formula	symmetry	case	measured	functional	result
Sc$_{4}$SeTe$_{5}$	C2/m	at 300 kelvin	-	r²SCAN+rVV10	percentage ratio of third-order to harmonic forces under classical thermal sampling 20; Γ$_{4ph}$ as a percentage of Γ$_{total}$ for heat-carrying phonons 7; percentage of κ$_{lat}$ carried by phonon coherences 4
Sn4CGe3	P-4m2	-	-	HSE12	min. optical phonon freq. at Γ (imag. as negative) 50.51 1/cm
Ba$_{2}$Cu$_{2}$F$_{7}$	P$\bar{1}$	-	-	r²SCAN+U	E_above_hull 147 meV per atom; density ρ 4.74 g/cm³
F$_{6}$InTl	R$\bar{3}$	-	-	GGA-PBEsol	arithmetic mean of the Voigt and Reuss shear moduli 16.08 GPa; modulus of elasticity (Hill average) 36.76 GPa; elastic stiffness constant C$_{11}$ 31.94 GPa; elastic stiffness constant C$_{12}$ -3.30 GPa; elastic stiffness constant C$_{13}$ 19.40 GPa
Cs$_{2}$Pd$_{3}$Se$_{4}$	Fmmm	-	-	r²SCAN+rVV10	hole effective mass along [010] 1.1 m_0; a-axis hole effective mass 2.7 m_0; m$_{h}$* (∥ c) 3.3 m_0
MgS$_{3}$Sr$_{2}$	P$\bar{3}$m1	(10$\bar{1}$0) facet, slab thickness = 10.5 Å	-	GGA-PBEsol	surface EA 2.97 eV
CeN	Fm-3m	-	a = 5.02 Å (NaCl type)	PBE+D3	cell length a 5.009 Å
CuPdSi$_{2}$Y	I$\bar{4}$m2	-	-	r²SCAN	ω$_{p}$ (E ∥ a) 5.0 eV; plasma energy along the c axis 6.4 eV